Simulation summary

Compound  Space group  Theory  Average bond length from Te to its 3 closest atoms [angstrom]
ordered Hf0.5Ti0.5Te0.75S0.75Se0.5  P1, No. 1  rev-vdW-DF2  2.839